Computed values

Q: What does r²SCAN give for NaAg2BiBrCl5 (P1) (remark: doubtful)?
A: The hole effective mass (harmonic mean over directions) is 1.791 m_e.

Q: What does HSE06 with spin–orbit coupling give for AsTeSe2 (P1)?
A: The S (undoped, τ ∝ 1/DOS, 900 K) is -43 uV/K.

Q: What does r2SCAN+U give for TlBi2NiO6 (R3)?
A: The magnetic moment at the Ni site is 1.73 μ_B.

Q: What does r²SCAN give for ZrTa2Al4 (I4/mmm)?
A: The intrinsic resistivity at 300 K is 38.0 micro-ohm cm.

Q: What does r²SCAN give for Ca3Hf2TaN6 (C2/m)?
A: The elastic constant C44 is 159 GPa, the elastic constant C55 is 158 GPa, the elastic constant C66 is 136 GPa, the elastic constant C15 is 9.3 GPa, the elastic constant C25 is 2.1 GPa and the elastic constant C35 is 9.8 GPa.

Task: estimate the r2SCAN with HSE06 band edges result for W substituting for Nb in NbSbO4 (Pna21) (remark: further charges may be stable).
Answer: (+/0) CTL above the VBM 2.90 eV

Task: estimate the HSE06 result for Sr4FeNbO8 (Cmmm).
Answer: largest sphere-integrated Fe moment magnitude 4.02 μ_B and largest sphere-integrated O moment magnitude 0.14 μ_B

Task: estimate the r2SCAN+rVV10 result for Tl3PaPu2S6 (C2/m).
Answer: mean atomic volume 26.9 Å³/atom